Calculations on Cu$_{2}$CoAl$_{4}$ [P4/mmm] with r2SCAN+rVV10 yield a volume of 13.5 Å³/atom. Calculations on aluminium arsenide [Cmcm] with DFT (PBEsol) yield a calculated band gap of 0.00 eV. Experimentally, AlAs (zincblende, F-43m) has a band gap of 2.13 eV (300 K). With r2SCAN meta-GGA, we obtain for AlCr5Se8 [F-43m] an electron density of states mass of 2.1 m_e, an effective density of conduction states at 300 K of 7.8e+19 per cm³, a distance to the next conduction band of its spin of 0.17 eV, a distance to the conduction bottom of the other spin of 0.11 eV, a hole mass of 3.2 m_e and a hole density of states mass of 3.9 m_e. Calculations on Fe$_{2}$Sn [Pnma] with r2SCAN meta-GGA yield a magnetisation of 1.36 T and a spin polarisation at Fermi level of -56 %.